Simulation summary

1. cementite (Fe3C) (space group Pnma): r²SCAN Vzz at the C nucleus -0.86 ×10²¹ V/m², EFG asymmetry parameter η at the C site 0.51
2. MnGe13Si17P (space group Pm): r²SCAN closest Si–P contact distance 2.24 angstrom, closest Mn–P contact distance 2.34 angstrom, closest Ge–P contact distance 2.35 angstrom, Si–Si nearest-neighbor distance 2.35 angstrom, closest Ge–Si contact distance 2.39 angstrom
3. VW (space group Pm-3m): OFR2 N(E) within ~0.4 eV of EF 0.882 states/eV per atom
4. TlH2F3 (space group C2/c): r²SCAN fluorine 2p occupation number per atom 5.6, F 2p-band center vs. VBM (occupied states) -2.98 eV
5. ZrSe2 (space group R-3m): r2SCAN+rVV10 ratio of bulk modulus to shear modulus 1.96, longitudinal sound velocity vL 3.24 km s⁻¹, transverse sound velocity 1.79 km s⁻¹, average elastic wave velocity vm 1.99 km s⁻¹, Debye temperature (ΘD) 199 K, minimum phonon thermal conductivity 0.43 W/(m K)
6. Bi2TeSe2 (space group R3m), T = 300 K: r2SCAN+rVV10 lattice thermal conductivity along the a axis within a single 100 nm grain 1.6 W/(m K), lattice thermal conductivity along the b axis within a single 100 nm grain 1.6 W/(m K), lattice contribution to the thermal conductivity along c within one grain of size 100 nm 0.33 W/(m K)
7. CoMnN2 (space group I-42d): r²SCAN elastic tensor component C11 217 GPa, elastic tensor component C12 157 GPa, elastic tensor component C13 142 GPa, elastic tensor component C33 216 GPa, elastic tensor component C44 84.3 GPa, elastic tensor component C66 82.8 GPa
8. ScMnSi2 (space group Pbam): r²SCAN shear modulus 95.3 GPa, Young's modulus (Y) 220 GPa, Poisson's ratio ν 0.15, density 4.36 g cm⁻³, hydrostatic bulk modulus 103 GPa, universal anisotropy index A^U 0.13
9. Li2CdSi (space group F-43m): HSE calculated direct band gap 1.302 eV
10. Si15AsF64 (space group P-43m): rev-vdW-DF2 (remark: the magnetic order is undecided) largest site-resolved magnetic moment 0.16 μB, magnetisation μ0M 0.01 T
11. FrLa(CO3)2 (space group C2/c): r²SCAN E above hull 0.0 meV/atom, density 4.94 g cm⁻³, formation energy with SOC -2.285 eV/atom
12. WRh2Pt2 (space group C2/m): r²SCAN volume per atom 14.6 Å³ per atom